DFT results

Formula, Space group, Theory, "Upper-to-lower edge frequency ratio of the lowest phonon band gap (machine-learning potential, 1 if no gap)", Zero-point energy from a machine-learned potential [meV per atom], Harmonic lattice entropy at 298 K from ML force field phonons [J/(mol K)]
Ta2WCN2, Amm2, "a learned potential, harmonic, on a structure that the potential relaxed and DFT didn't", 2.12, 77.7, 108.0
TaSi, P213, "PET-MAD, harmonic, on a structure that the potential relaxed and DFT didn't", 1.59, 41.2, 57.4
MgRu2Te5, #31, "PET-MAD, harmonic, on a structure that the potential relaxed and DFT didn't", 1.11, 27.8, 285.6
Zn2GeO3, #19, "PET-MAD, harmonic, on a structure that the potential relaxed and DFT didn't", 1.06, 59.0, 137.4
Ta3W2B12, #166, "a learned potential, harmonic, on a structure that the potential relaxed and DFT didn't", 2.19, 93.6, 238
GeTeSe4, #11, "PET-MAD, harmonic, on a structure that the potential relaxed and DFT didn't", 1.12, 24.7, 249.0
LaTi4Pd2, #129, "a learned potential, harmonic, on a structure that the potential relaxed and DFT didn't", 1, 30.6, 243.6
CuNiMnO4, #95, "a learned potential, harmonic, on a structure that the potential relaxed and DFT didn't", 1, 68.5, 123.9
Na4CaFe3P4O16, Pm, "a learned potential, harmonic, on a structure that the potential relaxed and DFT didn't", 1.04, 81.6, 524
Y2Pt3Si, Pc, "PET-MAD, harmonic, on a structure that the potential relaxed and DFT didn't", 1.62, 27.6, 231.0
LiCr(TeO3)2, #143, "a learned potential, harmonic, on a structure that the potential relaxed and DFT didn't", 1.14, 68.4, 199
CaMn2GeN4, #121, "PET-OMat, harmonic, on a structure that the potential relaxed and DFT didn't", 1.13, 65.6, 148.8